First-principles data

Compound  Symmetry  Theory  Remark  Formation energy per atom [eV/atom]  measured
Ti3Se2Te4  P-3m1, #164  rVV10  -  -0.78  -
Ca2PtNi3  R-3m  DFT-PBEsol  -  -0.42  -
Mn7InN2  P4/mmm, #123  DFT-r2SCAN  -  -0.32  -
AuS2Cl  C222_1, #20  r2SCAN+D4  -  -0.26  -
Sr2Mg3AgSn4  P-4m2, #115  DFT-r2SCAN  -  -0.43  -
Bi4TeS5  Pmn2_1, #31  r2SCAN+rVV10  -  -0.40  -
AgCdInF6  P4_2nm, #102  DFT-r2SCAN  -  -2.31  -
CaMgAuZn  F-43m, #216  DFT-r2SCAN  -  -0.43  -
β-potassium tetrahydridoborate  -  r2SCAN+rVV10  -  -0.46  KBH4 (Fm-3m): formation enthalpy = -227.4 kJ/mol (298 K)
Ba6NiAgAu2  R3, #146  DFT-r2SCAN  -  -0.32  -
CuAsO4  I-4  LAK  doubtful: it includes the strain energy of another functional's geometry  -1.02  -
Cs3Dy3ZrS8  R-3m, #166  r2SCAN+rVV10  -  -2.12  -
Hf3WO8  P-4m2, #115  TPSS  doubtful: it includes the strain energy of another functional's geometry  -3.01  -
Rb4Al3InGa2  Imm2  DFT-HSE06  -  -0.07  -
sodium metaniobate  Pnma, #62  DFT-r2SCAN  -  -2.75  NaNbO3 (Pbcm): formation enthalpy = -1315.9 kJ/mol (298 K)
NbMoN2  Pmc2_1, #26  DFT-HSE06  doubtful: it includes the strain energy of another functional's geometry  -0.78  -